r2SCAN meta-GGA predicts that niobium chromium carbide (NbCr3C4) [Pm-3m] has a volume of the conventional unit cell (Z = 1) of 77.93 Å³.